Simulation summary

At the r2SCAN+rVV10 level, bcc Ta(100) grown on cubic CoSi(100) shows a work of separation of 4.16 J m⁻², a shortest interatomic distance across the interface of 2.27 Å and a contact potential difference Φ(film) − Φ(substrate) of -0.569 eV. According to r2SCAN+rVV10, Pmn21 Cu2CdSiSe4(010) on R-3m CaUO4(01-12) has a work of separation of 0.665 J m⁻², a shortest interatomic distance across the interface of 1.95 Å and an interfacial dipole energy of 0.366 eV. According to r2SCAN+rVV10, a Cd(0001) coating on CaWO4(001) (remark: this method failed a lab check: a work of adhesion's change between two substrates) has a work of separation of 0.370 J m⁻², a work of adhesion (capped at twice the metal surface energy) of 0.373 J m⁻² and a contact angle θ of 101 °. According to r2SCAN+rVV10, cubic FeNi3(100) grown on tetragonal NbP(001) has a work of separation of 4.91 J m⁻². At the r2SCAN+rVV10 level, hexagonal Hf2S(0001) grown on orthorhombic SrZrO3(001) (remark: this method failed a lab check: work of separation) shows a work of separation of 2.49 J m⁻². At the r2SCAN+rVV10 level, Pm-3m NiAl(110) on Cmcm BaPd(010) shows a work of separation of 1.16 J m⁻², a shortest interatomic distance across the interface of 3.20 Å and a contact potential difference Φ(film) − Φ(substrate) of 2.68 eV. At the r2SCAN+rVV10 level, perovskite Ti3AlC(100) grown on NiAs-type RhTe(10-10) shows a work of separation of 2.65 J m⁻², a shortest interatomic distance across the interface of 2.43 Å and a contact potential difference Φ(film) − Φ(substrate) of -0.963 eV. According to r2SCAN+rVV10, a W(110) coating on RuO2(110) (remark: this method failed its lab check) has a work of separation of 4.13 J m⁻², a work of adhesion (capped at twice the metal surface energy) of 4.13 J m⁻² and a contact angle θ of 87 °. According to r2SCAN+rVV10, tetragonal ZnSiAs2(110) grown on cubic CuCl(110) has a work of separation of 0.86 J m⁻², a shortest interatomic distance across the interface of 2.25 Å and a dipole at the interface of 0.11 eV. According to r2SCAN+rVV10, cubic SrF2(110) grown on orthorhombic Sr2Nb2O7(010), coincidence cell 2 has a work of separation of 0.638 J m⁻², a shortest interatomic distance across the interface of 2.45 Å and an interfacial dipole energy of -0.958 eV. At the r2SCAN+rVV10 level, an Ag(111) coating on Ti2N(101) shows a work of separation of 2.19 J m⁻², a work of adhesion (capped at twice the metal surface energy) of 2.19 J m⁻², a contact angle θ of 39 ° and a separation between the metal and substrate slabs of 2.26 Å. At the r2SCAN+rVV10 level, η′-Cu6Sn5(100) grown on hcp Os(0001) shows a work of separation of 3.27 J m⁻², a shortest interatomic distance across the interface of 2.53 Å and a contact potential difference Φ(film) − Φ(substrate) of -0.89 eV.